| compound | symmetry | case | functional | median free path (heat carriers) [nm] | median speed (heat carriers) [km/s] | median lifetime (heat carriers) [ps] |
|---|---|---|---|---|---|---|
| Mg₂GeS₄ | I4̄2m | at T = 300 K | r2SCAN | 45 | 2.5 | 17 |
| Ce₃NaGeS₇ | P6₃ | at T = 600 K | r2SCAN | 20 | 2.6 | 6.0 |